{"formula": "In2Mg", "sg": "I4/mcm", "xc": "r2SCAN", "DOS within ~0.2 eV of E_F [states/eV per atom]": 0.399, "direction-averaged Drude plasma frequency [eV]": 8.152, "basal-plane Drude plasma energy ħω_p [eV]": 8.008, "bare c-axis plasma frequency ω_p,c [eV]": 8.432, "mean ρ_0 × λ over crystal directions [10⁻¹⁶ Ω m²]": 9.612, "ρλ perpendicular to the c-axis [10⁻¹⁶ Ω m²]": 10.01}
{"formula": "YMnSi2", "sg": "Cmcm", "case": "(010) surface", "xc": "r²SCAN+rVV10", "electron work function [eV]": 4.95}
{"formula": "BaCrO4", "sg": "Pnma", "xc": "r2SCAN", "remark": "has imaginary modes; without LO-TO splitting", "maximum zone-center phonon frequency (no LO-TO splitting) [cm⁻¹]": 1005}
{"formula": "AlSiP", "sg": "P3m1", "xc": "r2SCAN", "average volume per atom [A^3/atom]": 20.5}
{"formula": "Sn3SbTe2", "sg": "I4mm", "case": "119Sn Mössbauer spectrum", "xc": "r²SCAN+rVV10", "mean IS (vs. CaSnO3 or SnO2) [mm/s]": 3.10}
{"formula": "FeGe2", "sg": "I4/mcm", "xc": "r²SCANh", "remark": "in its own antiferromagnetic order", "magnetization M [Bohr magnetons per atom]": 0.00}
{"formula": "NaZnP", "sg": "P4/nmm", "xc": "r²SCAN+SOC", "remark": "The undoped crystal's own electrons and holes change the coefficient by 10 μV/K or more up to 10¹⁸ per cm³ at 900 K, and the second set's often at heavier doping and lower temperature too. Those values hang on the gap, and on giving electrons and holes the same relaxation time. r2SCAN usually makes a gap too narrow. HSE06 gives these bands a gap of 1.75 eV", "intrinsic Seebeck coefficient at 600 K with DOS scattering [μV K⁻¹]": -921, "intrinsic Seebeck coefficient at 900 K with DOS scattering [μV K⁻¹]": -630}
{"formula": "TlHgAsS3", "sg": "Cmce", "case": "holes", "xc": "r²SCAN+SOC", "S at carrier concentration 1e+18 cm⁻³ and T = 600 K [μV K⁻¹]": 690, "S at carrier concentration 1e+19 cm⁻³ and T = 600 K [μV K⁻¹]": 492, "S at carrier concentration 1e+20 cm⁻³ and T = 600 K [μV K⁻¹]": 298, "S at carrier concentration 1e+21 cm⁻³ and T = 600 K [μV K⁻¹]": 122}
{"formula": "Nb2Ru3Ge2", "sg": "R3m", "case": "electrons", "xc": "HSE06+SOC", "S at carrier concentration 1e+18 cm⁻³ and T = 900 K [μV K⁻¹]": -262, "S at carrier concentration 1e+19 cm⁻³ and T = 900 K [μV K⁻¹]": -375, "S at carrier concentration 1e+20 cm⁻³ and T = 900 K [μV K⁻¹]": -204, "S at carrier concentration 1e+21 cm⁻³ and T = 900 K [μV K⁻¹]": -66}
{"formula": "ScHf2Zn3", "sg": "P4/mmm", "xc": "r2SCAN", "average volume per atom [A^3/atom]": 17.9}
{"formula": "Zn3GaAlSe6", "sg": "R3", "xc": "r2SCAN", "remark": "signs depend on the cell's orientation", "piezoelectric strain coefficient d11 [pC/N]": 0.8, "piezoelectric strain coefficient d14 [pC/N]": 0.8, "piezoelectric strain coefficient d15 [pC/N]": -2.6, "piezoelectric strain coefficient d22 [pC/N]": -0.1, "piezoelectric strain coefficient d31 [pC/N]": -0.8, "piezoelectric strain coefficient d33 [pC/N]": 0.1}
{"formula": "C14H13N3O8", "sg": "P-1", "xc": "r²SCAN+rVV10", "formation energy relative to the convex hull [meV atom⁻¹]": 308, "crystal binding energy relative to isolated atoms [eV/atom]": 4.98, "D_calc [g/cm³]": 1.75}